First-principles data

formula  space group  functional  result
wurtzite CdSe  P63mc  WC  volume of the conventional unit cell (Z = 2) 112.2 Å³
AlAs₂MnO₈  P2₁2₁2, No. 18  HSE06  volume of the conventional unit cell (Z = 2) 382.1 Å³
GaSb  Cmc21  PBEsol  volume of the conventional unit cell 228.0 Å³; number of formula units Z 4; volume per atom 28.49 Å³
C₃Si₂Sn  Imm2, No. 44  PET-OMAD-S (machine-learned potential)  volume of the conventional unit cell 143.5 Å³; number of atoms in the cell 12
As₂CdMgZn  P3m1, No. 156  r2SCAN  volume of the conventional unit cell (5 atoms) 104.8 Å³; volume per atom 20.96 Å³
GeHf₂O₈Si  I4̄, No. 82  MACE-MPA-0 (machine-learned potential)  volume of the conventional unit cell 246.1 Å³; number of formula units Z 2
AsBInSb  Pmm2, No. 25  PBEsol  volume of the conventional unit cell (Z = 1) 89.81 Å³
K₂O₆SbTa  R3̄m, No. 166  r2SCAN  volume of the conventional unit cell (hexagonal axes) 753.6 Å³; number of atoms in the cell 60